{"formula": "GeAsF₅", "sg": "P1", "xc": "rev-vdW-DF2", "cell volume V [Å³]": 222.7, "number of formula units Z": 2}
{"formula": "inverse Heusler NiFe₂Si", "xc": "SevenNet-l3i5 (machine-learned potential)", "cell volume V [Å³]": 176.5, "number of formula units Z": 4}
{"formula": "NbTaZrSb", "sg": "I4/mmm", "xc": "PBEsol", "cell volume V (16 atoms) [Å³]": 309.3, "volume per atom [Å³]": 19.33}
{"formula": "Al₄Pt₅PdCa₂", "sg": "Cmmm", "xc": "HSEsol", "cell volume V [Å³]": 414.5, "number of formula units Z": 2, "volume per atom [Å³]": 17.27}
{"formula": "Cd₃SSeTe", "sg": "Cm", "xc": "SevenNet-l3i5 (machine-learned potential)", "cell volume V [Å³]": 366.3, "number of formula units Z": 2}
{"formula": "zinc-blende GaSb", "xc": "PBEsol", "cell volume V [Å³]": 228.8, "number of formula units Z": 4, "volume per atom [Å³]": 28.60}
{"formula": "TaScO₄", "sg": "P-4m2", "xc": "MACE-MPA-0 (machine-learned potential)", "cell volume V (6 atoms) [Å³]": 64.59}
{"formula": "SnTiCl6", "sg": "Fm-3m", "xc": "PBEsol", "cell volume V [Å³]": 1058, "number of atoms in the cell": 32, "volume per atom [Å³]": 33.05}
{"formula": "Sb₅Se₈", "sg": "F-43m", "xc": "PBEsol", "cell volume V [Å³]": 1599, "number of formula units Z": 4, "volume per atom [Å³]": 30.75}
{"formula": "NiNb₅", "sg": "Cmmm", "xc": "r2SCAN", "cell volume V [Å³]": 200.7, "number of formula units Z": 2, "volume per atom [Å³]": 16.72}
{"formula": "Sn₃HfSe₈", "sg": "P-3m1", "xc": "rVV10", "cell volume V (12 atoms) [Å³]": 322.5}
{"formula": "Nb4ZrS9Te", "sg": "P3m1", "xc": "HSE06+D3(BJ)", "cell volume V (Z = 1) [Å³]": 286.1, "volume per atom [Å³]": 19.07}
{"formula": "ZnGaAsS", "sg": "R3m", "xc": "r2SCAN", "cell volume V (hexagonal axes) [Å³]": 255.2, "number of formula units Z": 3}
{"formula": "EuSi₂", "sg": "P-3m1", "xc": "r2SCAN", "cell volume V (3 atoms) [Å³]": 62.91, "volume per atom [Å³]": 20.97}
{"formula": "InB₂N₃", "sg": "Cmc2₁", "xc": "PBEsol", "cell volume V [Å³]": 198.6, "number of formula units Z": 4}
{"formula": "MgGeSe2", "sg": "P3m1", "xc": "AM05", "cell volume V (4 atoms) [Å³]": 103.2}
{"formula": "AlInO₃", "sg": "R-3", "xc": "WC", "cell volume V (hexagonal axes) [Å³]": 322.1, "number of atoms in the cell": 30}
{"formula": "cristobalite-type AlPO₄", "sg": "I-4", "xc": "PET-OMat-S (machine-learned potential)", "cell volume V (Z = 2) [Å³]": 193.3, "volume per atom [Å³]": 16.11}
{"formula": "V2CrFe", "sg": "Fm-3m", "xc": "HISS", "cell volume V (Z = 4) [Å³]": 183.9}
{"formula": "Sn₃ZrSSe₇", "sg": "P3m1", "xc": "r²SCAN+D3(BJ)", "cell volume V [Å³]": 307.9, "number of atoms in the cell": 12}
{"formula": "AlRbBr₆", "sg": "P1", "xc": "r2SCAN", "cell volume V [Å³]": 315.0, "number of atoms in the cell": 8}
{"formula": "TiSc₂N₃", "sg": "I4/mmm", "xc": "r2SCAN", "cell volume V (12 atoms) [Å³]": 127.9}
{"formula": "PdHg2Zn2", "sg": "R-3m", "xc": "PET-OMat-S (machine-learned potential)", "cell volume V (hexagonal axes, 15 atoms) [Å³]": 271.9}
{"formula": "BeRb₂Cs₂As₂", "sg": "R-3m", "xc": "r²SCAN+rVV10", "cell volume V (hexagonal axes, Z = 3) [Å³]": 840.2, "volume per atom [Å³]": 40.01}
{"formula": "SnSe₂", "sg": "Fd-3m", "xc": "r2SCAN", "cell volume V (Z = 16) [Å³]": 1307}
{"formula": "Nb₃As₂P", "sg": "Imm2", "xc": "PBEsol", "cell volume V [Å³]": 398.6, "number of formula units Z": 4}
{"formula": "diamond cubic Si", "sg": "Fd-3m", "xc": "PBE", "cell volume V [Å³]": 163.7, "number of atoms in the cell": 8}
{"formula": "NH4HPCl3", "sg": "P21", "xc": "r²SCAN+D4", "cell volume V [Å³]": 312.0, "number of atoms in the cell": 20}
{"formula": "RhTaP", "sg": "Pnma", "xc": "r2SCAN", "cell volume V (12 atoms) [Å³]": 168.8}
{"formula": "Ti3NbRu4", "sg": "P4/mmm", "xc": "PET-OMat-S (machine-learned potential)", "cell volume V (8 atoms) [Å³]": 119.8, "volume per atom [Å³]": 14.97}
{"formula": "ScCsS₂", "sg": "P6₃/mmc", "xc": "r²SCAN+rVV10", "cell volume V [Å³]": 203.6, "number of formula units Z": 2}
{"formula": "PdNa₃Br₆", "sg": "R-3", "xc": "r²SCAN+rVV10", "cell volume V (hexagonal axes, 60 atoms) [Å³]": 1663, "volume per atom [Å³]": 27.72}